Computed values

## K₂AuO in #58
DFT (r2SCAN) results
mass density: 5.10 g/cm³
decomposition energy ΔEd (compound minus competing phases): 34 meV atom⁻¹
energy of cohesion: 2.91 eV per atom